{"formula": "wurtzite-derived Mg2SbN3", "sg": "Cmc21", "case": "interstitial H, in the growth that favours it most", "xc": "r2SCAN with HSE06 band edges", "defect formation energy at mid-gap [eV]": 0.42}
{"formula": "As1 In1 Li4 O6", "sg": "C2", "case": "molybdenum incorporated on the arsenic sublattice (MoAs), in the growth that favours it most", "xc": "r2SCAN with HSE06 band edges", "remark": "further charges may be stable", "defect formation energy at mid-gap [eV]": -0.23}
{"formula": "palladium diphosphide", "sg": "C2/c", "case": "germanium incorporated on the phosphorus sublattice (GeP), in the growth that favours it most", "xc": "r2SCAN with HSE06 band edges", "defect formation energy at mid-gap [eV]": 0.75}
{"formula": "Al1 Ir1 Mg1 Ti1", "sg": "F-43m", "case": "titanium vacancy (VTi), in the growth that favours it most", "xc": "r2SCAN with HSE06 band edges", "remark": "further charges may be stable", "defect formation energy at mid-gap [eV]": -0.81}
{"formula": "stannite Ag2CdGeSe4", "sg": "I-42m", "case": "Ag on Cd's site, in the growth that favours it most", "xc": "r2SCAN+rVV10 with HSE06 band edges", "defect formation energy at mid-gap [eV]": 0.22}
{"formula": "Fe1 Sb1 Se1", "sg": "P2₁/c", "case": "iron vacancy (VFe), in the growth that favours it most", "xc": "r2SCAN with HSE06 band edges", "defect formation energy at mid-gap [eV]": 0.94}
{"formula": "B1 N3 Sr3", "sg": "P4/mmm", "case": "lanthanum incorporated on the strontium sublattice (LaSr), site 1a at 0 0 0, in the growth that favours it most", "xc": "r2SCAN with HSE06 band edges", "remark": "further charges may be stable", "defect formation energy at mid-gap [eV]": -0.32}
{"formula": "Ag2 Ba1 Se4 Sn1", "sg": "I222", "case": "barium-on-tin antisite defect (BaSn), in the growth that favours it most", "xc": "r2SCAN+rVV10 with HSE06 band edges", "remark": "further charges may be stable", "defect formation energy at mid-gap [eV]": 1.68}
{"formula": "BaTa2O6", "sg": "P-31m", "case": "F on O's site, in the growth that favours it most", "xc": "r2SCAN with HSE06 band edges", "defect formation energy at mid-gap [eV]": -0.49}
{"formula": "cadmium arsenate", "sg": "P2₁/c", "case": "nitrogen incorporated on the oxygen sublattice (NO), site 4e at 0.08 0.57 0.67, in the growth that favours it most", "xc": "r2SCAN with HSE06 band edges", "remark": "further charges may be stable", "defect formation energy at mid-gap [eV]": 3.61}
{"formula": "bytízite (Cu₃SbSe₃)", "case": "nitrogen incorporated on the selenium sublattice (NSe), site 4c at 0.01 0.25 0.36, in the growth that favours it most", "xc": "r2SCAN with HSE06 band edges", "defect formation energy at mid-gap [eV]": 2.35}
{"formula": "In2 O5 Sr2", "sg": "C2/m", "case": "nitrogen incorporated on the oxygen sublattice (NO), site 4i at 0.35 0 0.08, in the growth that favours it most", "xc": "r2SCAN with HSE06 band edges", "defect formation energy at mid-gap [eV]": 2.63}